compound; symmetry; system; method; remark; result
Ag4Ga2Al3; P3m1; -; r²SCAN; -; "real part of the dielectric constant at a wavelength of 633 nm -37; imaginary permittivity ε″ at 633 nm 22"
CaOs2P2; I4/mmm; 189Os Mössbauer spectrum; r²SCAN; -; isomer shift δ at the Os site referred to the iridium-189 source 0.77 mm/s
La4SbTe3; Cmmm; -; r2SCAN+rVV10; -; bulk modulus B 60 GPa
Ca3Pd; Pnma; -; r²SCAN; -; "electron-phonon coupling parameter λep 0.15; partial λ of the lowest three phonon branches relative to λ_tot 24 %; critical temperature for superconductivity 0.00 K; Tc^aniso 0.00 K; electronic specific heat coefficient γ including electron-phonon enhancement 5.9 mJ/(K² mol of formula units); spin-summed density of states at the Fermi energy 0.54 per eV per atom"
C7H17Cl2F3N2O4Pt; P-1; -; r2SCAN+rVV10; -; "2p orbital population per F atom (occupied states) 5.1; normalized first moment of the occupied F 2p projected density of states about the VBM -6.11 eV"
YCuW2O8; P-1; n-type carriers; r2SCAN+SOC; The undoped crystal's own electrons and holes change the coefficient by 10 μV/K or more up to 10¹⁸ per cm³ at 900 K, and the second set's often at heavier doping and lower temperature too. Those values hang on the gap, and on giving electrons and holes the same relaxation time. r2SCAN usually makes a gap too narrow. HSE06 gives these bands a gap of 2.35 eV; "thermoelectric power at 600 K and a carrier density of 1e+18 cm⁻³ -709 μV K⁻¹; thermoelectric power at 600 K and a carrier density of 1e+19 cm⁻³ -511 μV K⁻¹; thermoelectric power at 600 K and a carrier density of 1e+20 cm⁻³ -314 μV K⁻¹; thermoelectric power at 600 K and a carrier density of 1e+21 cm⁻³ -129 μV K⁻¹"
Al3O3N; R-3m; Cr on Al's site, site 9d at 0.5 0 0.5; HSE06; -; "(+1/0) donor level above the valence band 1.06 eV; (+1/0) donor level below the conduction band 4.79 eV; (0/−1) acceptor level above the valence band 4.80 eV; (0/−1) acceptor level below the conduction band 1.05 eV"
Na4MgTeO6; C2; Li substituting for Mg; HSE06; further charges may be stable; "(+1/0) donor level above the valence band 0.55 eV; (+1/0) donor level below the conduction band 4.05 eV; (0/−1) acceptor level above the valence band 1.11 eV; (0/−1) acceptor level below the conduction band 3.49 eV"
W17O47; P2/m; -; r²SCAN; -; "N(EF) including spin-orbit coupling 0.16 per eV per atom; E_coh with spin-orbit coupling 6.40 eV atom⁻¹"
BiPdTeO6; P-31c; -; r²SCAN; -; "calculated minimum vertical gap between the valence and conduction bands 0.67 eV; calculated Eg^SOC 0.36 eV"
TmCo4B4; P42/nmc; -; r²SCAN; -; "shear modulus of elasticity 118 GPa; Young modulus 305 GPa; Poisson ratio (ν) 0.29; density 8.76 g/cm^3; B 241 GPa; A^U 0.74"
KGeO6I; P312; -1.2% uniaxial strain along [1-100]; r²SCAN; -; calculated band gap 3.52 eV
Ca3P6O6N8; P-3; -; HSE06; -; "calculated minimum vertical gap between the valence and conduction bands 5.81 eV; calculated Eg^SOC 5.77 eV"
V5Al; Cmmm; -; r²SCAN; -; "density 5.743 g/cm^3; average nearest-neighbor distance 2.514 angstrom; lattice parameter a 4.321 angstrom; unit cell dimension b 12.36 angstrom; length of lattice vector c 3.049 angstrom; average distance from the V site to its first coordination shell 2.746 angstrom"
K2Ag2NiCl6; C2/m; -; r2SCAN+U+rVV10; -; "energy above hull (E_hull) 76 meV/atom; density 3.05 g/cm^3"
Ca3PtSn3Bi2; P-62m; -; r2SCAN+rVV10; -; Fermi-level density of states 0.40 per eV per atom
Pd3Ag; Cmmm; neutral N interstitial defect, 32-atom cell; r²SCAN; -; DOS near EF (about ±0.4 eV) 0.879 states/eV per atom
CaNi4As2; R-3m; -; r²SCAN; -; "average partial charge on calcium by Bader partitioning 1.40 e; average partial charge on nickel by Bader partitioning 0.00 e; average partial charge on arsenic by Bader partitioning -0.70 e"
CsMgFe2Cl8; P-1; -; r2SCAN+U+rVV10; -; E_form -1.54 eV atom⁻¹
CrNi3Sb4; P-3m1; -; r²SCAN; -; "ρλ product along the least favorable axis 21.0 ×10⁻¹⁶ Ω m²; degree of transport spin polarisation 32 %"
NbRhSn half-Heusler; -; n-type carriers; r2SCAN+SOC; The undoped crystal's own electrons and holes change the coefficient by 10 μV/K or more up to 10¹⁸ per cm³ at 900 K, and the second set's often at heavier doping and lower temperature too. Those values hang on the gap, and on giving electrons and holes the same relaxation time. HSE06 gives these bands a gap of 1.28 eV; "thermoelectric power at 900 K and a carrier density of 1e+18 cm⁻³ -374 μV K⁻¹; thermoelectric power at 900 K and a carrier density of 1e+19 cm⁻³ -395 μV K⁻¹; thermoelectric power at 900 K and a carrier density of 1e+20 cm⁻³ -216 μV K⁻¹; thermoelectric power at 900 K and a carrier density of 1e+21 cm⁻³ -92 μV K⁻¹"
K3Sc3SnS8; R-3m; -; r²SCAN; -; E_form -1.73 eV atom⁻¹
LaHfPd6; P4/mmm; -; r²SCAN; -; "reflectivity at 450 nm 58 %; reflectivity at 550 nm 59 %; reflectivity at 633 nm 55 %; reflectivity at 650 nm 54 %"
Cu3SiSe2S2; C2; -; r²SCAN; -; "second-order elastic constant C44 42.0 GPa; second-order elastic constant C55 26.8 GPa; second-order elastic constant C66 42.7 GPa; second-order elastic constant C15 -11.3 GPa; second-order elastic constant C25 0.0 GPa; second-order elastic constant C35 11.7 GPa"
AgSn2As3; Cc; n-type carriers; r2SCAN+SOC; The undoped crystal's own electrons and holes change the coefficient by 10 μV/K or more up to 10¹⁹ per cm³ at 300 K, up to 10²⁰ at 600 K and up to 10²⁰ at 900 K, and the second set's often at heavier doping and lower temperature too. Those values, of which some even have their sign reversed, hang on the overlap, and on giving electrons and holes the same relaxation time. r2SCAN can close a real gap. HSE06 gives these bands a gap of 0.04 eV; "thermoelectric power at 900 K and a carrier density of 1e+18 cm⁻³ -52 μV K⁻¹; thermoelectric power at 900 K and a carrier density of 1e+19 cm⁻³ -62 μV K⁻¹; thermoelectric power at 900 K and a carrier density of 1e+20 cm⁻³ -121 μV K⁻¹; thermoelectric power at 900 K and a carrier density of 1e+21 cm⁻³ -72 μV K⁻¹"
Mn3Cr2Si3O12 garnet; -; -; r2SCAN+SOC; -; spin contribution to the magnetization 1.20 T
Ga3AsSeS2; Cm; -; r2SCAN+rVV10; -; calculated band gap 0.33 eV
LaYS3; Pnma; -; r²SCAN; -; "one-dimensional rms displacement of La atoms at 0 K 0.035 angstrom; one-dimensional rms displacement of Y atoms at 0 K 0.040 angstrom; one-dimensional rms displacement of S atoms at 0 K 0.052 angstrom"
Zn2SiO4; I-42d; -; r²SCAN; -; "largest thickness-shear coupling k² 1.7 %; thin-film piezo coefficient e31f (max.) 0.62 C/m2; energy harvesting figure of merit in the optimum orientation 5.0 GPa"
Ba2TlNbO6; C2/m; -; MACE-MPA-0 (machine-learned potential); -; E_form -2.46 eV atom⁻¹
Sc2N; R-3m; -; r2SCAN+D3(BJ); -; "lattice parameter a 3.206 angstrom; length of lattice vector c 31.97 angstrom; density 3.639 g/cm^3; average nearest-neighbor distance 2.217 angstrom"
BaMgO2; P3121; -; HSE06; -; calculated band gap 4.71 eV